With DFT-r2SCAN, we obtain for a sheet of ZrBrCl (R3m) (layer count 1) an electron effective mass m* of 0.93 m₀.
Calculations on Cd6ZnSe3Te4 (R3m) with HSEsol yield an electron effective mass m* of 0.10 m₀.